HSE06 gives a (100)-oriented surface of GaNbZr (P4/nmm) (3.8 Å slab) a workfunction of 3.68 eV.
r2SCAN+rVV10 gives C7H5FN3S4 (P-421m) a cell volume per atom of 12.1 Å3/atom.
r²SCAN predicts that Al<sub>10</sub>Gd<sub>12</sub>Mg<sub>3</sub>O<sub>48</sub>Si<sub>6</sub> (R-3) has a ρ<sub>calc</sub> of 5.87 g cm⁻³, a ΔE vs. competing phases of 11 meV per atom and an E<sub>coh</sub> of 6.65 eV per atom.
r²SCAN predicts that BeHg<sub>4</sub>SSe<sub>4</sub> (R3m) has a cell volume per atom of 26.2 Å3/atom.
PBEsol predicts that HfO<sub>8</sub>Si<sub>2</sub>Sn (P2/m) (remark: without LO-TO splitting) has an ω<sub>max</sub>(Γ) of 890 cm-1.
r²SCAN gives MoNiRh (Imm2) an optical dielectric constant (real part, 633 nm) of -2.4 and an absorptive part ε<sub>2</sub> of the complex permittivity for 633 nm light of 40.
r²SCAN predicts that CuZr<sub>2</sub> (I4/mmm) has a ρ<sub>a</sub>(300 K) of 32 μΩ-cm and a c-axis resistivity at 300 K of 42 μΩ-cm.
r2SCAN shifted to the HSE06 gap + spin-orbit coupling predicts that C<sub>8</sub>H<sub>20</sub>I<sub>4</sub>N<sub>2</sub>Pb (P2<sub>1</sub>/c) has a refractive index along a* (λ = 589 nm) of 2.14, a refractive index along the b axis at 589 nm of 2.41 and a RI at 589 nm (along c) of 2.41.
r²SCAN gives Bi<sub>2</sub>CaO<sub>6</sub> (P-31m) a theoretical energy gap of 1.61 eV.
PBEsol gives Hf<sub>2</sub>Os<sub>10</sub>Sc<sub>5</sub>Ta<sub>3</sub> (I4/mmm) a modulus of rigidity (G) of 122 GPa and a Young's modulus of 312 GPa.
r²SCAN gives LaMnN<sub>3</sub> (C2/m) a mean Mn spin magnetic moment including the spin polarization it induces of 2.52 μ_B.
r²SCAN predicts that neutral O<sub>i</sub> in CuZn<sub>15</sub> (P-6m2) (Zn-rich case, periodic cell with 48 atoms) has a formation enthalpy of -1.58 eV.
r²SCAN predicts that La12Co6Sb (Im-3) has a mean net atomic charge of La from Bader analysis of 0.88 e, a mean net atomic charge of Co from Bader analysis of -1.36 e and a mean net atomic charge of Sb from Bader analysis of -1.81 e.
r2SCAN+rVV10 predicts that the I4/mcm Ba<sub>3</sub>SiO<sub>5</sub> (112)/Cmcm CaPtO<sub>3</sub> (110) interface has a shortest nearest-neighbor distance across the interface of 2.28 Å and an interface dipole (ID) of -2.77 eV.
r2SCAN with HSE06 band edges gives V<sub>Ag</sub> in alpha-silver gallium oxide (R-3m) (chemical potentials set by the host's decomposition products) a defect formation enthalpy with the Fermi energy at midgap of 1.23 eV.
r²SCAN predicts that O<sub>C</sub> in CNSiTi<sub>3</sub> (P-3m1) (1 of 8 replaced) has an a-axis length of 3.011 Å, a length of lattice vector c of 17.70 Å, an average distance from the dopant site to its 6 nearest neighbors of 2.143 Å and an atomic volume change ΔΩ/Ω<sub>0</sub> of -0.544 %.
r²SCAN predicts that cadmium selenide (P4<sub>2</sub>/mnm) (remark: without LO-TO splitting) has an ω<sub>max</sub>(Γ) of 191 cm-1.
r²SCAN predicts that Cr<sub>4</sub>CuMnS<sub>8</sub> (F-43m) has an incompressibility of 93 GPa.
r²SCAN gives RhTa (Pmma) a formation energy per atom of -0.47 eV per atom.
r2SCAN+D4 predicts that the (11-20) surface of NaO (P63/mmc) (7.4 Å film) has a specific surface energy of 0.83 J/m2.
r2SCAN + spin-orbit coupling predicts that Ti5CoGa4 (P4/mmm) has a cobalt orbital moment m<sub>orb</sub> for S ∥ c of 0.039 μ_B.
r²SCAN gives AgCa<sub>2</sub>Cu<sub>2</sub> (P4/mbm) a ratio of absorption cross-section to particle volume for a small sphere suspended in water at wavelengths of 400 to 700 nm of 35 μm²/μm³ and a ratio of absorption cross-section to particle volume for a small sphere suspended in water at wavelengths of 700 to 1350 nm of 4.8 μm²/μm³.
r2SCAN + spin-orbit coupling predicts that holes in filled skutterudite As<sub>12</sub>Os<sub>4</sub>Th (remark: The undoped crystal's own electrons and holes change the coefficient by 10 μV/K or more up to 10¹⁸ per cm³ at 600 K and up to 10¹⁹ at 900 K, and the second set's often at heavier doping and lower temperature too. Those values hang on the gap, and on giving electrons and holes the same relaxation time. r2SCAN usually makes a gap too narrow. HSE06 gives these bands a gap of 0.65 eV) has a thermopower S with 1e+18 carriers/cm³ at 600 K of 374 μV K⁻¹, a thermopower S with 1e+19 carriers/cm³ at 600 K of 270 μV K⁻¹, a thermopower S with 1e+20 carriers/cm³ at 600 K of 117 μV K⁻¹ and a thermopower S with 1e+21 carriers/cm³ at 600 K of 43 μV K⁻¹.
r²SCAN predicts that YTaCo2 (P4/mmm) has a reflectivity at 450 nm of 49 %, a reflectivity at 550 nm of 52 %, a reflectivity at 633 nm of 51 % and a reflectivity at 650 nm of 52 %.
r2SCAN+rVV10 gives a sheet of MoSe<sub>2</sub>Te<sub>2</sub>V (Pm) (3L) an avg. NN distance r<sub>NN</sub> of 2.569 Å, a distance between the outermost atomic planes of 16.99 Å and a mean interlayer d-spacing of 6.791 Å.
PBEsol+D3(BJ) gives SrHOBr (P63mc) a theoretical E<sub>g</sub> (direct) of 4.290 eV.
r2SCAN+rVV10 gives Ba<sub>3</sub>GaSb<sub>3</sub> (Pnma) a n(Ba 5p) per atom summed over filled states of 6.0, a VBM-referenced center of mass of the occupied Ba 5p partial DOS of -13.64 eV, a n(Ga 4s) per atom summed over filled states of 1.2, a VBM-referenced center of mass of the occupied Ga 4s partial DOS of -6.53 eV, a n(Ga 4p) per atom summed over filled states of 2.1 and a n(Sb 5s) per atom summed over filled states of 1.7.
r²SCAN gives Co<sub>2</sub>ScZn (Cmcm) a d ln M/d ln V of 1.35 and a hydrostatic bulk modulus of 109 GPa.
r²SCAN gives Hf<sub>4</sub>TiW (Amm2) a formation energy per atom of 0.11 eV per atom.
r2SCAN+rVV10 gives the P6<sub>3</sub>/mmc Cr<sub>2</sub>AlC (0001)/P2/c LuTaO<sub>4</sub> (010) interface a shortest nearest-neighbor distance across the interface of 1.91 Å and an interface dipole (ID) of 0.32 eV.
HSE06 gives a (11-20)-oriented surface of LiNbO3-type zinc metastannate (outermost layer O, subsurface O and O, from the bulk band edges) a surface electron affinity of 5.51 eV.
sX-LDA predicts that zirconium diselenide (R-3m) has a theoretical energy gap of 0.64 eV. Experiment gives ZrSe2 (phase not stated) a band gap of 1.2 eV (single crystal, 298 K, indirect, E perpendicular to c, optical transmission).